r2SCAN run on MgRhF5 (C2/c) (remark: has imaginary modes; without LO-TO splitting) finished: highest phonon wavenumber at q = 0 (without LO–TO splitting) = 597 cm^-1
r2SCAN run on tetragonal Ga2SiS (I-42d, no. 122) (remark: without LO-TO splitting) finished: highest phonon wavenumber at q = 0 (without LO–TO splitting) = 412 cm^-1